Simulation summary

Q: What does r²SCAN + spin-orbit coupling give for electrons in AgBSe2 (space group P-1)?
A: The Seebeck coefficient at 900 K and a carrier concentration of 1e+18 cm⁻³ is -576 uV/K, the Seebeck coefficient at 900 K and a carrier concentration of 1e+19 cm⁻³ is -386 uV/K, the Seebeck coefficient at 900 K and a carrier concentration of 1e+20 cm⁻³ is -202 uV/K and the Seebeck coefficient at 900 K and a carrier concentration of 1e+21 cm⁻³ is -61 uV/K.

Task: estimate the r²SCAN+rVV10 result for the (010) surface of Sc5SiTe5 (space group C2/m).
Answer: work function φ 4.08 eV

Task: estimate the DFT-r2SCAN result for a (110)-oriented Cu3PSe3S surface (space group Cm, no. 8) (terminated by a half layer of Cu, with Se, Cu and S beneath, from the bulk band edges).
Answer: surface ionisation energy 4.62 eV

Q: What does r²SCAN with HSE06 band edges give for the Li_Mg defect in ordered Mg0.125Zn0.875O (space group Cm, no. 8) (remark: further charges may be stable)?
A: The trap level Et − Ev (-1/0) is 0.57 eV and the trap depth Ec − Et (-1/0) is 2.25 eV.

Q: What does r²SCANh give for KTiON (space group Pca21)?
A: The computed Eg (direct) is 3.74 eV, the ρ_calc is 2.99 g/cc and the E_compound − E_competing phases is 17 meV per atom.

Q: What does DFT-r2SCAN give for Ti3NiIr2In2Ga (space group Amm2)?
A: The stiffness coefficient c11 is 247 GPa, the stiffness coefficient c12 is 96.6 GPa, the stiffness coefficient c13 is 119 GPa, the stiffness coefficient c22 is 291 GPa, the stiffness coefficient c23 is 138 GPa and the stiffness coefficient c33 is 281 GPa.

Q: What does DFT-r2SCAN give for Hf4GaC2Se (space group P-6m2, no. 187)?
A: The nearest-neighbour bond length d(Hf–C) is 2.28 Å, the nearest-neighbour bond length d(Hf–Se) is 2.75 Å and the nearest-neighbour bond length d(Hf–Ga) is 2.94 Å.

Task: estimate the DFT-r2SCAN result for Be2Si2C3 (space group I-4m2, no. 119).
Answer: computed Eg (direct) 1.88 eV

Task: estimate the DD-r²SCANH+SOC result for ordered In0.25Al0.75P0.25Sb0.75 (space group R3m, no. 160).
Answer: computed electronic band gap 0.90 eV

Task: estimate the DFT-PBEsol result for Sr2FeO4 (space group I4/mmm, no. 139).
Answer: a-axis resistivity at 300 K 44 μΩ-cm and ρ (I ∥ c) at 300 K 360 μΩ-cm

Task: estimate the DFT-r2SCAN result for ScAlO3 perovskite.
Answer: Fröhlich-model mass m* of valence-band holes 1.9 m0 and me* (Fröhlich model) 4.6 m0

Task: estimate the r²SCAN+rVV10 result for ordered ZnTe0.5Se0.5 (space group P3m1, no. 156) (absolute temperature 300 K).
Answer: a-axis lattice thermal conductivity 12 W/(m K), lattice thermal conductivity along the b axis 12 W/(m K) and κL along c 11 W/(m K)

Task: estimate the r²SCAN+rVV10 result for Pa2O2Cl5 (space group Cmmm).
Answer: E_f -2.77 eV/atom

Task: estimate the DFT-r2SCAN result for SrMgInAl2 (space group Imm2).
Answer: Fermi-level DOS projected onto Sr 4d orbitals (per eV per Sr atom) 0.33, Fermi-level DOS projected onto In 5s orbitals (per eV per In atom) 0.020, Fermi-level DOS projected onto In 5p orbitals (per eV per In atom) 0.31 and Fermi-level DOS projected onto Al 3p orbitals (per eV per Al atom) 0.21

Q: What does DFT-r2SCAN give for Cu3In2GaSe6 (space group C2)?
A: The Vzz(Ga) is 0.30 ×10²¹ V/m², the (Vxx − Vyy)/Vzz at the Ga site is 0.67, the absolute value of eQV_zz/h at the gallium nucleus is 1.25 MHz and the frequency of the uppermost Ga NQR line is 0.669 MHz.

Task: estimate the DFT-r2SCAN result for Ba7Au3 (space group P63mc).
Answer: convex hull distance ΔE_hull 14 meV per atom, cohesive energy Ec 2.95 eV/atom, ρ_calc 5.74 g/cc and spin-orbit-corrected formation energy per atom -0.500 eV/atom

Q: What does DFT-r2SCAN give for HfCoPt2 (space group I4/mmm, no. 139)?
A: The Co-projected spin moment magnitude from a calculation with spin-orbit coupling is 1.90 μB and the spin contribution to the total magnetic moment with SOC is 1.79 μB per formula unit.

Task: estimate the r²SCAN+rVV10 result for Co2GeTa4Se12 (space group C2/m, no. 12).
Answer: computed electronic band gap 0.00 eV

Task: estimate the DFT-r2SCAN result for Zr6Co2Ru (space group Immm, no. 71).
Answer: Zr 4d orbital occupancy per atom 3.1, occupied Zr 4d band center relative to the Fermi level -1.94 eV, Co 3d orbital occupancy per atom 7.9, occupied Co 3d band center relative to the Fermi level -2.00 eV, Ru 4d orbital occupancy per atom 7.4 and occupied Ru 4d band center relative to the Fermi level -2.39 eV

Task: estimate the DFT-r2SCAN result for Ti6Co2Pt (space group Immm, no. 71).
Answer: Fermi-level DOS projected onto Ti 3d orbitals (per eV per Ti atom) 0.99, Fermi-level DOS projected onto Co 3d orbitals (per eV per Co atom) 0.39 and Fermi-level DOS projected onto Pt 5d orbitals (per eV per Pt atom) 0.13

Q: What does DFT-r2SCAN give for the C_O-C_O complex in baddeleyite-type HfO2 (remark: a level of C_O–C_O may be missing)?
A: The binding energy for (C_O-C_O)[+2] formed from C_O[+1] + C_O[+1] (positive if bound) is 6.25 eV, the binding energy for (C_O-C_O)[+1] formed from C_O[0] + C_O[+1] (positive if bound) is 5.80 eV, the binding energy for (C_O-C_O)[0] formed from C_O[-1] + C_O[+1] (positive if bound) is 4.79 eV, the binding energy for (C_O-C_O)[-1] formed from C_O[-2] + C_O[+1] (positive if bound) is 3.75 eV, the binding energy for (C_O-C_O)[-2] formed from C_O[-1] + C_O[-1] (positive if bound) is 2.28 eV and the binding energy for (C_O-C_O)[-4] formed from C_O[-2] + C_O[-2] (positive if bound) is -1.06 eV.

Task: estimate the r²SCAN + spin-orbit coupling result for SrAs2S4 (space group Cc, no. 9).
Answer: spin splitting of the valence band 2 meV and spin splitting ΔCB 33 meV

Q: What does DFT-r2SCAN give for Cu3Ag (space group P4/mmm, no. 123)?
A: The phonon energy ħω below which 50% of the resistivity ρ(77 K) arises is 12 meV.

Q: What does DFT-r2SCAN give for CeThPu2N4 (space group P2/m, no. 10)?
A: The computed electronic band gap is 0.00 eV.